Calculated properties

* Zn4CuPd15 in P4/mmm: r2SCAN nearest neighbours (Pd–Cu) 2.71 Å, nearest neighbours (Pd–Pd) 2.71 Å, nearest neighbours (Pd–Zn) 2.73 Å
* Co2MnS4 in Fd-3m: r2SCAN nearest neighbours (Co–S) 2.27 Å, nearest neighbours (Mn–S) 2.34 Å